DFT results

1. Hg2Ga2IBr [Pmc21]: r2SCAN+rVV10 distance to the convex hull 123 meV atom⁻¹, crystal binding energy relative to isolated atoms 1.96 eV per atom, ρ 6.84 g/cm3, energy of formation including the spin-orbit interaction -0.193 eV per atom
2. trigonal Cr2NaK3O8: r2SCAN distance to the convex hull 0.0 meV atom⁻¹, crystal binding energy relative to isolated atoms 4.52 eV per atom, ρ 2.82 g/cm3; vs experiment: density 2.767 g/cm³ (hexagonal)
3. Pu3Na4AsS8 [No. 166]: r2SCAN distance to the convex hull 43 meV atom⁻¹, crystal binding energy relative to isolated atoms 4.12 eV per atom, ρ 5.22 g/cm3, energy of formation including the spin-orbit interaction -1.576 eV per atom
4. Al4BaTe7 [No. 31]: r2SCAN+rVV10 distance to the convex hull 33 meV atom⁻¹, crystal binding energy relative to isolated atoms 3.70 eV per atom, ρ 4.73 g/cm3, energy of formation including the spin-orbit interaction -0.796 eV per atom
5. Yb4Ra3O9 [No. 155]: r2SCAN distance to the convex hull 0.0 meV atom⁻¹, crystal binding energy relative to isolated atoms 5.54 eV per atom, ρ 9.37 g/cm3, energy of formation including the spin-orbit interaction -3.194 eV per atom
6. Mo3FrO8 [No. 164]: r2SCAN+U distance to the convex hull 0.0 meV atom⁻¹, ρ 4.32 g/cm3, energy of formation including the spin-orbit interaction -2.066 eV per atom
7. N2H8TiP4O13 [No. 2]: r2SCAN+rVV10 distance to the convex hull 0.0 meV atom⁻¹, crystal binding energy relative to isolated atoms 4.85 eV per atom, ρ 2.40 g/cm3
8. Ba4CaMn2MoO12 [R3m]: r2SCAN+U distance to the convex hull 11 meV atom⁻¹, ρ 5.70 g/cm3